LaNiCu2 [R3m] by DFT-r2SCAN => B0 89 GPa
6H-BaRuO3, Sn_Ru (site 2 of 2), 1 of 6 replaced by TM (remark: doubtful: it includes the strain energy of another functional's geometry) => ΔE_sub -1.5 eV